Calculated properties

r2SCAN gives Nb13Pd3 (Amm2) a mean Bader basin volume V_Bader of Nb of 16.9 Å³ and a mean Bader basin volume V_Bader of Pd of 19.9 Å³.
r²SCAN+rVV10 predicts that (H3O)SO3F (Pnma) has a mean Bader basin volume V_Bader of H of 1.3 Å³, a mean Bader basin volume V_Bader of S of 3.5 Å³, a mean Bader basin volume V_Bader of O of 16.4 Å³ and a mean Bader basin volume V_Bader of F of 14.7 Å³.
r2SCAN gives BaSr8Ca2 (C2/m) a mean Bader basin volume V_Bader of Ba of 54.9 Å³, a mean Bader basin volume V_Bader of Sr of 50.3 Å³ and a mean Bader basin volume V_Bader of Ca of 81.5 Å³.
r²SCAN+rVV10 predicts that Li2InSbBr6 (R-3) has a mean Bader basin volume V_Bader of Li of 3.9 Å³, a mean Bader basin volume V_Bader of In of 32.3 Å³, a mean Bader basin volume V_Bader of Sb of 20.2 Å³ and a mean Bader basin volume V_Bader of Br of 38.4 Å³.
r2SCAN gives Sc2Mg3In (Fmmm) a mean Bader basin volume V_Bader of Sc of 17.6 Å³, a mean Bader basin volume V_Bader of Mg of 12.5 Å³ and a mean Bader basin volume V_Bader of In of 45.3 Å³.
r2SCAN predicts that La2Rh3GeSi4 (P-4m2) has a mean Bader basin volume V_Bader of La of 20.2 Å³, a mean Bader basin volume V_Bader of Rh of 20.5 Å³, a mean Bader basin volume V_Bader of Ge of 18.4 Å³ and a mean Bader basin volume V_Bader of Si of 14.8 Å³.
r2SCAN predicts that CrMn2Ru (Fm-3m) has a mean Bader basin volume V_Bader of Cr of 12.3 Å³, a mean Bader basin volume V_Bader of Mn of 11.8 Å³ and a mean Bader basin volume V_Bader of Ru of 19.0 Å³.
r2SCAN gives MgTi2Ni3 (P4/mmm) a mean Bader basin volume V_Bader of Mg of 6.1 Å³, a mean Bader basin volume V_Bader of Ti of 9.8 Å³ and a mean Bader basin volume V_Bader of Ni of 19.1 Å³.
r2SCAN gives Ce3ONSe2 (C2/m) a mean Bader basin volume V_Bader of Ce of 20.4 Å³, a mean Bader basin volume V_Bader of O of 14.6 Å³, a mean Bader basin volume V_Bader of N of 16.0 Å³ and a mean Bader basin volume V_Bader of Se of 33.8 Å³.
r2SCAN predicts that ScIn (P4/mmm) has a mean Bader basin volume V_Bader of Sc of 13.8 Å³ and a mean Bader basin volume V_Bader of In of 30.7 Å³.
r²SCAN+rVV10 gives Ca5Sn2Bi6 (Pbam) a mean Bader basin volume V_Bader of Ca of 15.8 Å³, a mean Bader basin volume V_Bader of Sn of 31.2 Å³ and a mean Bader basin volume V_Bader of Bi of 46.2 Å³.
r2SCAN predicts that CrCo (Cm) has a mean Bader basin volume V_Bader of Cr of 10.9 Å³ and a mean Bader basin volume V_Bader of Co of 12.5 Å³.
r2SCAN predicts that SrCu9Si2 (I41/amd) has a mean Bader basin volume V_Bader of Sr of 16.8 Å³, a mean Bader basin volume V_Bader of Cu of 13.2 Å³ and a mean Bader basin volume V_Bader of Si of 14.1 Å³.
r2SCAN gives MgPdAs (F-43m) a mean Bader basin volume V_Bader of Mg of 6.0 Å³, a mean Bader basin volume V_Bader of Pd of 23.5 Å³ and a mean Bader basin volume V_Bader of As of 25.4 Å³.
r2SCAN gives CaTi(PO4)2 (C2/c) a mean Bader basin volume V_Bader of Ca of 12.5 Å³, a mean Bader basin volume V_Bader of Ti of 6.7 Å³, a mean Bader basin volume V_Bader of P of 2.8 Å³ and a mean Bader basin volume V_Bader of O of 15.1 Å³.
r²SCAN+U gives Ba2NiUO6 (Fm-3m) a mean Bader basin volume V_Bader of Ba of 22.3 Å³, a mean Bader basin volume V_Bader of Ni of 8.9 Å³, a mean Bader basin volume V_Bader of U of 13.5 Å³ and a mean Bader basin volume V_Bader of O of 13.1 Å³.